First-principles data

Calculations on monoclinic LiBeN (P21/c, #14) with r²SCAN yield a unit-cell volume of 94.92 Å³ and a number of formula units Z of 4. With r2SCAN+U, we obtain for triclinic Ca2NbVO6 (P-1, #2) a unit-cell volume (10 atoms) of 117.1 Å³ and a volume per atom of 11.71 Å³. With PET-OMAD-S (machine-learned potential), we obtain for orthorhombic Sc4MoAl3 (Fmmm, #69) a unit-cell volume (32 atoms) of 594.4 Å³ and a volume per atom of 18.57 Å³. With PBE, we obtain for orthorhombic K2TaNbO6 (Pmm2, #25) a unit-cell volume of 132.2 Å³ and a number of atoms in the cell of 10. With HSE06, we obtain for GaSe2 (P1) a unit-cell volume of 162.4 Å³, a number of formula units Z of 2 and a volume per atom of 27.06 Å³. Calculations on tetragonal Cs2AgCl5 (I4mm, #107) with r2SCAN+rVV10 yield a unit-cell volume (Z = 2) of 514.4 Å³. Calculations on rhombohedral SrAuO2 (R-3m, #166) with MACE-MPA-0 (machine-learned potential) yield a unit-cell volume (hexagonal axes) of 244.7 Å³, a number of atoms in the cell of 12 and a volume per atom of 20.39 Å³. With r2SCANh, we obtain for triclinic Ag8Cd3Zn12Ga8SnS32 (P1, #1) a unit-cell volume (Z = 1) of 1367 Å³. With r²SCAN, we obtain for cubic tantalum monoarsenide (F-43m, #216) a unit-cell volume (8 atoms) of 191.8 Å³ and a volume per atom of 23.98 Å³. Calculations on triclinic H2InI5 (P1, #1) with MACE-MPA-0+D3(BJ) (machine-learned potential) yield a unit-cell volume (8 atoms) of 281.9 Å³. With MACE-MPA-0 (machine-learned potential), we obtain for rhombohedral VTaC2 (R-3m, #166) a unit-cell volume (hexagonal axes) of 121.6 Å³ and a number of atoms in the cell of 12. With BLYP, we obtain for orthorhombic CaIrAu (Imma, #74) a unit-cell volume (12 atoms) of 249.4 Å³ and a volume per atom of 20.78 Å³. Calculations on trigonal Co2B2O3Se3 (P-3c1, #165) with r2SCAN+rVV10 yield a unit-cell volume of 312.6 Å³ and a number of formula units Z of 2. With vdW-DF2, we obtain for vanadium aluminium carbide MAX phase a unit-cell volume of 100.1 Å³, a number of atoms in the cell of 8 and a volume per atom of 12.51 Å³. With PBEsol, we obtain for wurtzite GaN (P63mc) a unit-cell volume of 45.49 Å³ and a number of formula units Z of 2. With r2SCAN+rVV10, we obtain for La3AsS6 (Cmc21) a unit-cell volume (Z = 4) of 1082 Å³. Calculations on monoclinic Zn3TeSe2O4 (P21/c, #14) with r2SCAN+rVV10 yield a unit-cell volume of 650.4 Å³, a number of formula units Z of 4 and a volume per atom of 16.26 Å³. With r2SCAN+rVV10, we obtain for La4PtGa3 (Pmm2) a unit-cell volume of 213.8 Å³ and a number of atoms in the cell of 8. Calculations on Y2O2Te (I4/mmm) with r²SCAN yield a unit-cell volume of 192.0 Å³ and a number of formula units Z of 2. Calculations on hexagonal Ba3Ta4O12 (P-6m2, #187) with r²SCAN yield a unit-cell volume of 289.0 Å³ and a number of formula units Z of 1. Calculations on CaCd2F6 (P42/mnm) with r²SCAN yield a unit-cell volume (Z = 2) of 278.3 Å³. Calculations on tetragonal Mn2NiGaN (P4/mmm, #123) with PET-OMat-S (machine-learned potential) yield a unit-cell volume of 54.85 Å³ and a number of formula units Z of 1. With rVV10, we obtain for In5GaSe3S3 (P3m1) a unit-cell volume (12 atoms) of 336.8 Å³. With r²SCAN, we obtain for tetragonal dibismuth tetroxide (P42/mnm, #136) a unit-cell volume of 92.04 Å³ and a number of atoms in the cell of 6.